{"compound": "Au1 Cu1 Rb2 Se2", "space_group": "C2/m, No. 12", "system": "in the Cs2AuCuSe2 lattice", "method": "r2SCAN+D3(BJ)-ATM", "calculated minimum direct band gap [eV]": 1.692}
{"compound": "Ge2 Ru2 Th1", "space_group": "I4/mmm, No. 139", "system": "(105) face", "method": "r2SCAN meta-GGA", "work function φ [eV]": 3.72}